{"formula": "(102)-oriented chalcopyrite GaAgSe₂ surface", "sg": "I4̄2d", "case": "Se-terminated, with Ag₂Ga₂Se₂ beneath", "xc": "r²SCAN+rVV10", "tensile surface stress averaged over directions [N/m]": 0.4}
{"formula": "Sc2HfN2", "sg": "R-3m", "case": "(0001) surface, ending in Sc over N", "xc": "r2SCAN", "tensile surface stress averaged over directions [N/m]": 0.1}
{"formula": "LaYMn4Ge4", "sg": "P4/mmm", "case": "(101) surface, ending in 2 Ge over 2 Mn", "xc": "r2SCAN", "tensile surface stress averaged over directions [N/m]": 0.8}
{"formula": "(401̄)-oriented monoclinic V₂NiS₄ surface", "sg": "C2/m", "case": "S-terminated, with V beneath", "xc": "r2SCAN", "tensile surface stress averaged over directions [N/m]": 2.1}
{"formula": "(310)-oriented B2 PtTi surface", "sg": "Pm3̄m", "case": "PtTi-terminated, with PtTi beneath", "xc": "r2SCAN", "tensile surface stress averaged over directions [N/m]": 1.2}
{"formula": "Ba2CrO3F", "sg": "P4/nmm", "case": "(001) surface, ending in F over Ba", "xc": "r²SCAN+U", "tensile surface stress averaged over directions [N/m]": 0.5}
{"formula": "(101̄0)-oriented trigonal ThNaKF₆ surface", "sg": "P3̄", "case": "terminated by a half layer of Na, with F beneath", "xc": "r2SCAN", "tensile surface stress averaged over directions [N/m]": 0.1}
{"formula": "BaMn2As2", "sg": "I4/mmm", "case": "(001) surface, ending in half a plane of Ba over As", "xc": "r2SCAN", "remark": "The ionisation energy lies outside the usual range, so it may be wrong", "tensile surface stress averaged over directions [N/m]": -0.1}
{"formula": "(011̄2)-oriented rhombohedral TaHf₃C₄ surface", "sg": "R3̄m", "case": "terminated by a half layer of C, with a half layer of Hf, a half layer of C and HfTa beneath", "xc": "r2SCAN", "tensile surface stress averaged over directions [N/m]": 0.3}
{"formula": "(011̄3)-oriented trigonal CoTe₂ surface", "sg": "P3̄m1", "case": "Te-terminated, with Co beneath", "xc": "r²SCAN+rVV10", "tensile surface stress averaged over directions [N/m]": 0.7}
{"formula": "(112)-oriented tetragonal Al₄GaAu₃Sr₂ surface", "sg": "P4̄m2", "case": "AuAl-terminated, with Sr₂AuGaAl₂ beneath", "xc": "r2SCAN", "tensile surface stress averaged over directions [N/m]": 0.9}
{"formula": "(001)-oriented monoclinic V₂O₅H₂ surface", "sg": "C2/m", "case": "H-terminated, with O beneath", "xc": "r²SCAN+U+rVV10", "tensile surface stress averaged over directions [N/m]": -0.4}
{"formula": "(100)-oriented orthorhombic TiGeO₄ surface", "sg": "Cmmm", "case": "O-terminated, with TiGeO₂ beneath", "xc": "r2SCAN", "tensile surface stress averaged over directions [N/m]": 1.1}
{"formula": "CaLa5Te6", "sg": "C2/m", "case": "(131) surface, ending in CaLa5Te6 over CaLa5Te6", "xc": "r²SCAN+rVV10", "tensile surface stress averaged over directions [N/m]": 1.2}
{"formula": "(001)-oriented tetragonal Cr₅B₂P surface", "sg": "I4/mcm", "case": "terminated by a half layer of P, with 2 Cr beneath", "xc": "r2SCAN", "tensile surface stress averaged over directions [N/m]": -1.3}
{"formula": "(101)-oriented tetragonal Ag₃HfSc₄ surface", "sg": "P4/mmm", "case": "terminated by a half layer of Ag, with Sc and Ag beneath", "xc": "r2SCAN", "tensile surface stress averaged over directions [N/m]": 1.6}
{"formula": "(0001)-oriented hexagonal Tl₃Y₅ surface", "sg": "P6₃/mcm", "case": "terminated by a half layer of Y, with Y₃Tl₃ beneath", "xc": "r2SCAN", "tensile surface stress averaged over directions [N/m]": 0.2}
{"formula": "(110)-oriented tetragonal Pt₅Co₄ surface", "sg": "I4/mmm", "case": "Co-terminated, with 2 Pt beneath", "xc": "r2SCAN", "tensile surface stress averaged over directions [N/m]": 2.4}
{"formula": "(001)-oriented tetragonal IrMnLaGe₂ surface", "sg": "I4̄m2", "case": "terminated by a half layer of La, with Ge beneath", "xc": "r2SCAN", "tensile surface stress averaged over directions [N/m]": 0.8}
{"formula": "(010)-oriented monoclinic TiNaRbO₃ surface", "sg": "C2/c", "case": "Rb-terminated, with O beneath", "xc": "r2SCAN", "tensile surface stress averaged over directions [N/m]": 0.3}
{"formula": "(110)-oriented cubic AuNi₄Er surface", "sg": "F4̄3m", "case": "terminated by a half layer of Ni, with ErNi₂Au beneath", "xc": "r2SCAN", "tensile surface stress averaged over directions [N/m]": 1.7}
{"formula": "AuSnIrS3", "sg": "Cmcm", "case": "(001) surface, ending in half a plane of AuSnS over S", "xc": "r2SCAN", "tensile surface stress averaged over directions [N/m]": 0.2}
{"formula": "(100)-oriented monoclinic Cr₃In₂O₈ surface", "sg": "C2/m", "case": "In-terminated, with 2 O beneath", "xc": "r2SCAN", "tensile surface stress averaged over directions [N/m]": -3.5}
{"formula": "BaPtP", "sg": "P213", "case": "(100) surface, ending in P over BaPt", "xc": "r2SCAN", "tensile surface stress averaged over directions [N/m]": 0.6}
{"formula": "(101̄0)-oriented hexagonal Sc₅Te₃ surface", "sg": "P6₃/mcm", "case": "Te-terminated, with Sc beneath", "xc": "r2SCAN", "tensile surface stress averaged over directions [N/m]": 1.5}
{"formula": "(0001)-oriented hexagonal GaZnLa surface", "sg": "P6₃/mmc", "case": "terminated by a half layer of La, with ZnGa beneath", "xc": "r2SCAN", "tensile surface stress averaged over directions [N/m]": 0.4}
{"formula": "Ba2NiO4", "sg": "I4/mmm", "case": "(001) surface, ending in BaO over NiO2", "xc": "r2SCAN", "tensile surface stress averaged over directions [N/m]": 1.1}
{"formula": "MgMnGe", "sg": "P4/nmm", "case": "(100) surface, ending in MgMnGe over MgMnGe", "xc": "r2SCAN", "tensile surface stress averaged over directions [N/m]": -0.2}
{"formula": "(101)-oriented CuAl2-type Mo₂B surface", "case": "Mo-terminated, with B beneath", "xc": "r2SCAN", "tensile surface stress averaged over directions [N/m]": 3.1}
{"formula": "BaAu2", "sg": "P6/mmm", "case": "(0001) surface, ending in half a plane of Au over Ba", "xc": "r2SCAN", "tensile surface stress averaged over directions [N/m]": -0.1}
{"formula": "Ba2Bi3", "sg": "Immm", "case": "(001) surface, ending in Ba over 3 Bi", "xc": "r²SCAN+rVV10", "tensile surface stress averaged over directions [N/m]": 0.2}
{"formula": "(0001)-oriented hexagonal Rh₃YB₂ surface", "sg": "P6/mmm", "case": "terminated by a half layer of YB₂, with 3 Rh beneath", "xc": "r2SCAN", "tensile surface stress averaged over directions [N/m]": -2.3}